{"compound": "orthorhombic CaAgBi", "space_group": "Pnma, no. 62", "method": "r2SCAN+rVV10", "average Bader charge of Ca [e]": 1.39, "average Bader charge of Ag [e]": -0.28, "average Bader charge of Bi [e]": -1.11}
{"compound": "Mg2IrAl3", "space_group": "R-3m", "system": "193Ir Mössbauer spectrum", "method": "r2SCAN", "isomer shift at Ir nuclei with respect to a metallic Ir absorber [mm/s]": -0.12}
{"compound": "tetragonal Zr₃Fe₂Co", "space_group": "P4/mmm, no. 123", "method": "r2SCAN", "logarithmic volume derivative of the magnetic moment": 4.73, "bulk modulus −V(∂P/∂V) [GPa]": 89.8}
{"compound": "orthorhombic Mn₂GeS₄", "space_group": "Pnma, no. 62", "system": "at 300 K", "method": "r2SCAN", "median mean free path of heat-carrying phonons [nm]": 36, "median phonon group velocity (heat-carrying modes) [km s⁻¹]": 2.7, "median lifetime of heat-carrying phonons [ps]": 11}